{"compound": "Bi5Ir2O12", "space_group": "C2/m", "method": "r2SCAN meta-GGA", "d ln M/d ln V": 4.81, "bulk modulus −V(∂P/∂V) [GPa]": 119}